Computed values

Task: estimate the r2SCAN meta-GGA result for La₂Pd₆Cu (C2/m).
Answer: resistivity–mean free path product along the worst axis 38.2 ×10⁻¹⁶ Ω m²